Calculated properties

Ta2Nb9 in C2/m by r²SCAN → Vzz at the Ta nucleus 1.54 ×10²¹ V/m², Ta quadrupolar asymmetry parameter ηQ 0.72, Ta quadrupolar coupling constant CQ (absolute value) 118 MHz, Ta NQR frequency ν_NQR (highest line) 23.8 MHz
Ta4Ru5Ga in P4/mmm, tetragonal by r²SCAN → Vzz at the Ga nucleus -3.03 ×10²¹ V/m², Ga quadrupolar asymmetry parameter ηQ 0.00, Ga quadrupolar coupling constant CQ (absolute value) 12.5 MHz, Ga NQR frequency ν_NQR (highest line) 6.26 MHz
Rb4Zr6BCl18 in C2/m, monoclinic by r²SCAN+rVV10 → Vzz at the Rb nucleus -2.93 ×10²¹ V/m², Rb quadrupolar asymmetry parameter ηQ 0.66, Rb quadrupolar coupling constant CQ (absolute value) 9.45 MHz, Rb NQR frequency ν_NQR (highest line) 5.06 MHz, Vzz at the B nucleus -0.035 ×10²¹ V/m², B quadrupolar asymmetry parameter ηQ 0.78
PdRhO3 in Cmmm, orthorhombic by r²SCAN → Vzz at the Rh nucleus 12.8 ×10²¹ V/m², Rh quadrupolar asymmetry parameter ηQ 0.21